DFT results

With DFT (r2SCAN), we obtain for Pd<sub>4</sub>Cu<sub>3</sub> (C2/m, no. 12) a nearest-neighbour Pd–Cu distance of 2.48 angstrom and a NN Cu–Cu separation of 2.50 angstrom.

With DFT (r2SCAN), we obtain for Yb<sub>5</sub>Ag<sub>3</sub> (I4/mcm, no. 140) a N(E<sub>F</sub>) of 0.97 per eV per atom.

Calculations on Sc<sub>2</sub>Ir<sub>5</sub>B<sub>2</sub>P (P4/mbm, no. 127) with DFT (r2SCAN) yield an interband ε<sub>2</sub> at 3 eV of 17 and an interband ε<sub>2</sub> at 5 eV of 14.

Calculations on AgMg<sub>2</sub>InTe<sub>4</sub> (P-42m, no. 111) with DFT (r2SCAN) yield a density of 4.78 g/cm^3 and a cohesive energy per atom of 2.92 eV per atom.

With DFT (r2SCAN), we obtain for Rh3Ir2Zn (P4/mmm) a shear modulus G of 144 GPa, a Young modulus of 365 GPa, a Poisson ratio (ν) of 0.27, a density of 15.2 g/cm^3, a bulk modulus of elasticity of 265 GPa and an A^U of 0.31.

Calculations on Co<sub>5</sub>Pt<sub>4</sub> (I4/mmm, no. 139) with r²SCAN + SOC yield a magnetocrystalline anisotropy K of 6.96 MJ/m³, a MAE of 1.0 meV per magnetic atom, an anisotropy field B<sub>a</sub> of 16 T, a magnetic hardness parameter √(K/(μ₀M_s²)) of 2.67, an upper limit of the energy product of 244 kJ/m³ and a spin-only saturation magnetization μ₀M_s of 1.11 T.

Calculations on Mn<sub>3</sub>Al<sub>6</sub>C<sub>2</sub> (I4/mmm, no. 139) with DFT (r2SCAN) yield a volume of 12.5 Å^3/atom.

With DFT (r2SCAN), we obtain for Zr<sub>2</sub>CrZn (P4/mmm, no. 123) a lightness (L*) of 77, a CIELAB a* of 1, a CIELAB b* of 2 and a C* of 2.

Calculations on SrAg<sub>2</sub>O<sub>2</sub> (I4<sub>1</sub>/amd, no. 141) with DFT (r2SCAN) yield an enthalpy of formation of -1.28 eV per atom.

Calculations on the Zn 2p core level of defect spinel Zn<sub>2</sub>Ti<sub>3</sub>O<sub>8</sub> (reference: zinc, in space group 194) with DFT (r2SCAN) yield a binding energy relative to the valence band maximum of 1019.16 eV, a core-level shift (CLS) of -2.64 eV, a core-level binding energy shift due to initial-state effects of -4.44 eV and a final-state screening contribution to the chemical shift of 1.79 eV.

With DFT (r2SCAN), we obtain for Rb<sub>2</sub>TeCl<sub>4</sub>Br<sub>2</sub> (I4/mmm, no. 139) (uniaxial ε_[110] = +1.6%, ε<sub>⊥</sub> = 0) a directional harmonic mean hole mass ⟨1/m<sub>h</sub>*⟩⁻¹ of 1.329 m0, a total energy per atom referenced to zero strain of 0.310 meV atom⁻¹ and a σ (uniaxial, tension positive) of 0.320 GPa.

With DFT (r2SCAN), we obtain for SmPdGe(210) (Pnma, no. 62) a surface energy per unit area of 1.26 J/m².

Calculations on Mn<sub>2</sub>Fe<sub>3</sub>Al<sub>4</sub> (P-3m1, no. 164) (P = 4 GPa) with mBEEF (remark: doubtful: the cells may be in different spin or electronic states, so their differences needn't come from the stated change) yield an average DOS within approximately ±0.2 eV of the Fermi level of 0.531 states/eV per atom, a spin polarization near the Fermi level of -25.31 % and a highest spin moment of any atom of 2.805 μ_B.

Calculations on Cs3CaPb2Cl9 (P-3m1) with r²SCAN+rVV10 yield an average net Bader charge per Cs atom of 0.90 e, an average net Bader charge per Ca atom of 1.58 e, an average net Bader charge per Pb atom of 1.33 e and an average net Bader charge per Cl atom of -0.77 e.

Calculations on Cs<sub>2</sub>Cd<sub>2</sub>Po<sub>2</sub>S (C2/m, no. 12) with r²SCAN+rVV10 shifted to the HSE06 gap yield a static refractive index n(0) of 2.48, an electronic dielectric constant of 6.15, a 589 nm refractive index of 2.92, a long-wavelength refractive-index anisotropy of 0.167, a birefringence (λ = 589 nm) of 0.339 and a photon energy hν at the 1 per micron onset of direct absorption of 1.90 eV.

With DFT (r2SCAN), we obtain for In<sub>4</sub>Sn<sub>3</sub>O<sub>12</sub> (P1, no. 1) (evaluated at temperature T = 600 K) a cubic-to-harmonic force ratio in percent at classical thermal displacements of 20, a 100 × τ<sub>4ph</sub>⁻¹/τ<sub>total</sub>⁻¹ for heat-carrying modes of 24 and a 100 × κ<sub>C</sub>/(κ<sub>P</sub> + κ<sub>C</sub>) of 42.

With DFT (r2SCAN), we obtain for Ba<sub>2</sub>GaO<sub>3</sub>F (P4/nmm, no. 129) an average Bader volume per Ba atom of 22.8 Å3, an average Bader volume per Ga atom of 7.9 Å3, an average Bader volume per O atom of 13.4 Å3 and an average Bader volume per F atom of 16.0 Å3.

Calculations on LaY<sub>2</sub>Ag<sub>2</sub>Al<sub>7</sub> (R-3m, no. 166) with DFT (r2SCAN) yield a shear modulus G of 62.4 GPa, a Young modulus of 152 GPa, a Poisson ratio (ν) of 0.22, a density of 5.01 g/cm^3, a bulk modulus of elasticity of 89.1 GPa and an A^U of 0.01.

With DFT (r2SCAN), we obtain for AgGa<sub>4</sub> (Imma, no. 74) a real part of the dielectric constant at a wavelength of 633 nm of -36 and an imaginary permittivity ε″ at 633 nm of 25.

Calculations on Eu<sub>3</sub>Si<sub>2</sub>As<sub>4</sub> (P2<sub>1</sub>/c, no. 14) with r²SCAN+rVV10 yield a 5d orbital population per Eu atom (occupied states) of 1.5, a 4f orbital population per Eu atom (occupied states) of 6.9, an occupied Eu 4f band center relative to the Fermi level of -0.28 eV, a 3p orbital population per Si atom (occupied states) of 2.4, a 4s orbital population per As atom (occupied states) of 1.5 and an occupied As 4s band center relative to the Fermi level of -11.23 eV.

Calculations on cubic BSb with HSE06+D3 yield a calculated min. direct gap of 3.75 eV, a calculated band gap in the presence of spin-orbit coupling of 1.08 eV, a density of 6.39 g/cm^3 and an E<sub>hull</sub> (compound itself excluded from the hull) of 282 meV atom⁻¹.

With DFT (r2SCAN), we obtain for Ba<sub>2</sub>CdB<sub>6</sub>O<sub>12</sub> (R-3, no. 148) (evaluated at temperature T = 300 K) a phonon frequency below which 50% of the heat is carried for a grain size of 100 nm of 60 cm-1.

Calculations on LaCoC<sub>2</sub> (Cc, no. 9) with DFT (r2SCAN) yield a Pugh's ratio B/G of 2.09, a P-wave velocity V<sub>P</sub> of 6.15 km s⁻¹, a transverse acoustic velocity of 3.32 km s⁻¹, a mean sound speed of 3.71 km s⁻¹, a T<sub>D</sub> of 463 K and a minimum lattice thermal conductivity κ<sub>min</sub> of 1.3 W/(m·K).

With DFT (r2SCAN), we obtain for Zr<sub>2</sub>Ru<sub>12</sub>P<sub>7</sub> (P-6, no. 174) a N(E<sub>F</sub>) of 0.13 per eV per atom.